DFT results

At the r²SCAN level, Ni3Al [Pmmn] shows a free-carrier plasma frequency of 2.99 eV, a r.m.s. Fermi speed of 2.02 ×10⁵ m/s, a bulk resistivity × electron mean free path of 12.8 ×10⁻¹⁶ Ω m², a min. plasma freq. of 2.60 eV, a maximum Drude plasma frequency of 3.29 eV and a best-axis ρλ of 11.3 ×10⁻¹⁶ Ω m².
At the r2SCAN+rVV10 shifted to the HSE06 gap level, Cs4CeY3Se8 [R-3m] shows a RI (long-wavelength limit) of 2.09, an ε_inf of 4.39, an index of refraction at 589 nm of 2.16, a long-wavelength birefringence of 0.053, a Δn(589 nm) of 0.064 and an energy at which direct absorption first reaches 1 per micrometre of 4.68 eV.
At the r²SCAN level, a Ba5Cr5O14(10-10) slab [P-3m1] (Ba2CrO2 termination above O) shows a mean in-plane tensile surface stress of 0.8 N/m.
At the PBEsol level, In2BiSbTe4 [P2/m] shows an arithmetic mean of the Voigt and Reuss shear moduli of 23.77 GPa, an aggregate Young's modulus Y (VRH) of 58.84 GPa, a VRH Poisson's ratio of 0.238, a longitudinal wave velocity of the polycrystalline aggregate of 3.128 km/s, a speed of sound (shear waves, polycrystal) of 1.835 km/s and a θD from elastic constants of 191.8 K.